Calculated properties

r²SCAN gives tetragonal ZrNi₆Al intermetallic (P4/mmm) (pressurized to 16 GPa) a lowest optical phonon at the zone centre (negative if imaginary) of 160.2 cm⁻¹.
HSE06 predicts that trigonal potassium iron indium hydride KFeInH₆ (P312) has a computed band gap of 3.22 eV.
LDA gives cubic NbRh₂Cu intermetallic (Fm3̄m) a volume of 13.7 Å³/atom.
r²SCAN+rVV10 predicts that P63/mmc Zr(10-10) on Fm-3m LiCl(100) has a shortest distance across of 2.82 Å and an interface dipole of 1.52 eV.
r²SCAN gives triclinic silver palladium fluoride AgPdF₆ (P1̄) a highest phonon frequency of 625 cm-1, a mean phonon frequency of 283 cm-1, a Debye temperature of the mean phonon frequency of 542 K, a widest phonon gap of 121 cm-1, a zero point energy of 52.6 meV/atom and an isochoric specific heat at 298 K of 0.505 J/(g K).
r²SCAN+rVV10 gives rhombohedral nickel gallium telluride NiGaTe (R3̄m) a wavelength (dip in reflectance) of 540 nm and a reflectance (dip in reflectance) of 41 %.
r²SCAN+rVV10 with HSE06 band edges predicts that tetragonal copper(I) tetrathiomolybdate (P4̄2m) (remark: only lower bounds) has a p type limit above valence band of -0.02 eV and a n type limit below conduction band of -0.42 eV.
GGA-PBEsol gives rhombohedral EuCa₆ intermetallic (R3̄) a magnetic moment of 1.07 μB/atom.
LDA gives Na2LiInBr2Cl4 (P1) (+1.6% uniaxial strain along [100]) a volume of 24.6 Å³/atom.
WC gives tetragonal FePt₆Au intermetallic (P4/mmm) a largest spin moment on one atom of 3.207 μB.
r²SCAN predicts that orthorhombic rubidium gadolinium copper sulfide RbGd₂CuS₄ (Cmcm) has an elastic constant (C44) of 26.2 GPa, an elastic constant (C55) of 31.6 GPa and an elastic constant (C66) of 42.8 GPa.
r²SCAN+rVV10 predicts that ScIrSbTe5 (P1) has a volume of 28.3 Å³/atom.
r²SCAN+D4 predicts that orthorhombic CaCu intermetallic (Cmcm) has a density of states within about 0.2 eV of the Fermi level of 0.517 states/eV per atom, a mean Fermi velocity of 5.653 10⁵ m/s, a Drude plasma energy (mean over directions) of 4.979 eV and a resistivity times mean free path, ρλ (mean over directions) of 13.80 10⁻¹⁶ Ω m².
GGA-PBEsol predicts that CsAg2Cl3 (Immm) (on the lattice of RbAg2Cl3) has a lowest optical phonon at the zone centre (negative if imaginary) of 28.27 cm⁻¹, a mean electronic relative permittivity of 3.968 and a long-wavelength refractive index (mean over directions) of 1.992.
r²SCAN gives Cs3AuSi4 (Pmmn) a hole mass (along c) of 0.21 m_e, a hole mass (along a) of 1.5 m_e and a hole mass (along b) of 26 m_e.
HSE06 predicts that monoclinic K₂CAsPO₇ (P2₁/m) has a computed least direct gap of 5.81 eV and a computed band gap with spin-orbit coupling of 5.77 eV.